Computed values

ZrTa<sub>5</sub>C<sub>6</sub> (Cmmm, no. 65) was studied in r2SCAN meta-GGA, where its unit cell volume (Z = 2) equals 274.0 Å³.
FeRh<sub>4</sub>Al<sub>5</sub> (P4/mmm, no. 123) was studied in r2SCAN meta-GGA, where its unit cell volume (Z = 1) equals 128.4 Å³.
HgCd4S3Se2 (R3m) was studied in Stillinger-Weber (force field), where its unit cell volume (hexagonal axes) equals 780.7 Å³, its number of formula units Z equals 3 and its volume per atom equals 26.02 Å³.
LiMnPO<sub>4</sub> (Imma, no. 74) was studied in r2SCAN+U, where its unit cell volume (28 atoms) equals 269.4 Å³ and its volume per atom equals 9.620 Å³.
Cd4La3GdPd8 (R-3m) was studied in DFT (PBEsol), where its unit cell volume (hexagonal axes) equals 1003 Å³, its number of formula units Z equals 3 and its volume per atom equals 20.89 Å³.
Within r2SCAN meta-GGA, NiPd<sub>6</sub>Ga<sub>2</sub> (Fmmm, no. 69) is found to have a unit cell volume (Z = 4) of 511.6 Å³.
Within r2SCAN+rVV10, SrCa<sub>5</sub>P<sub>4</sub> (C2/m, no. 12) is found to have a unit cell volume of 543.6 Å³, a number of formula units Z of 2 and a volume per atom of 27.18 Å³.
SrOs<sub>2</sub>B<sub>2</sub> (I4/mmm, no. 139) was studied in r2SCAN meta-GGA, where its unit cell volume equals 170.8 Å³ and its number of atoms in the cell equals 10.
PdPt<sub>3</sub>In<sub>4</sub> (Im-3m, no. 229) was studied in HSE06 hybrid DFT, where its unit cell volume equals 281.7 Å³, its number of atoms in the cell equals 16 and its volume per atom equals 17.61 Å³.
rutile (TiO<sub>2</sub>) was studied in DFT (PBEsol), where its unit cell volume (Z = 2) equals 61.96 Å³.
Within DFT-LDA, InGa<sub>6</sub>As<sub>6</sub>Sb (R3m, no. 160) is found to have a unit cell volume (hexagonal axes, 42 atoms) of 989.2 Å³.
RhPt (P4/mmm, no. 123) was studied in BLYP, where its unit cell volume equals 31.54 Å³, its number of formula units Z equals 1 and its volume per atom equals 15.77 Å³.
Within DFT (PBE), Al<sub>5</sub>As<sub>3</sub>Sb<sub>2</sub> (R3m, no. 160) is found to have a unit cell volume (hexagonal axes, 30 atoms) of 784.5 Å³.
Within r2SCAN meta-GGA, CaY6Li (P-6m2) is found to have a unit cell volume of 263.2 Å³, a number of formula units Z of 1 and a volume per atom of 32.91 Å³.
Within PET-MAD-S 1.6 (machine-learned potential), InAl2NAs2 (Cm) is found to have a unit cell volume (12 atoms) of 231.9 Å³.
K<sub>3</sub>TaNb<sub>2</sub>O<sub>9</sub> (P4mm, no. 99) was studied in DFT (PBE), where its unit cell volume (15 atoms) equals 199.3 Å³.
Within r2SCAN+SOC, HfMoN2 (P-6m2) is found to have a unit cell volume (Z = 1) of 50.33 Å³.
Within r2SCAN meta-GGA, Fe<sub>5</sub>Zn<sub>2</sub>P (I4/mcm, no. 140) is found to have a unit cell volume of 395.8 Å³ and a number of atoms in the cell of 32.
Within r2SCAN+rVV10, K<sub>2</sub>AlF<sub>5</sub> (P4/mmm, no. 123) is found to have a unit cell volume of 125.2 Å³ and a number of atoms in the cell of 8.
Within r2SCAN meta-GGA, OsSn<sub>2</sub> (Cmce, no. 64) is found to have a unit cell volume (48 atoms) of 1003 Å³.
Sc3BTl (Pm-3m) was studied in DFT (PBEsol), where its unit cell volume equals 99.55 Å³ and its number of formula units Z equals 1.
ZnAl<sub>2</sub>Se<sub>4</sub> (P-42m, no. 111) was studied in r2SCAN meta-GGA, where its unit cell volume (Z = 1) equals 167.5 Å³ and its volume per atom equals 23.92 Å³.
Y6BiSb3Se2 (C2/m) was studied in r2SCAN+rVV10, where its unit cell volume (24 atoms) equals 668.9 Å³.
Mg<sub>2</sub>Pt<sub>6</sub>C (Fm-3m, no. 225) was studied in SCAN+rVV10, where its unit cell volume (36 atoms) equals 505.1 Å³.
Within SG4, PbSn<sub>3</sub>Te<sub>4</sub> (Cmmm, no. 65) is found to have a unit cell volume of 499.8 Å³ and a number of atoms in the cell of 16.
Within r2SCAN meta-GGA, Pd<sub>4</sub>In<sub>3</sub> (I4/mmm, no. 139) is found to have a unit cell volume of 248.2 Å³ and a number of formula units Z of 2.
Mg2IrPt2Zn (P4/mmm) was studied in r2SCAN meta-GGA, where its unit cell volume (6 atoms) equals 88.08 Å³.
FeSO<sub>4</sub> (Pnma, no. 62) was studied in r2SCAN+D4, where its unit cell volume (24 atoms) equals 279.8 Å³ and its volume per atom equals 11.66 Å³.
Within r2SCAN+rVV10, K<sub>3</sub>VO<sub>4</sub> (I-42m, no. 121) is found to have a unit cell volume (Z = 2) of 289.8 Å³.
Within HSE06 hybrid DFT, In<sub>2</sub>AlP<sub>2</sub>Sb (P-3m1, no. 164) is found to have a unit cell volume of 127.9 Å³ and a number of atoms in the cell of 6.
Within PET-MAD-S 1.6 (machine-learned potential), Ta<sub>2</sub>NbMo<sub>5</sub> (I4/mmm, no. 139) is found to have a unit cell volume of 264.0 Å³ and a number of formula units Z of 2.
BaPbHfZrO<sub>6</sub> (Pmmm, no. 47) was studied in DFT (PBEsol), where its unit cell volume (10 atoms) equals 142.8 Å³.